Computed values

* LiZn2O2F (Cmc21): DFT (r2SCAN) cell volume per atom 11.6 Å^3/atom
* monoclinic Ba4 Ca2 Sr3 (C2/m): DFT (r2SCAN) local magnetic moment on Ca -0.05 μB
* YbB2C (P42/mbc): DFT (r2SCAN) cell volume per atom 10.5 Å^3/atom
* cubic Cr1 Fe1 Ga1 Ru1 (F-43m): LAK heat of formation 0.11 eV per atom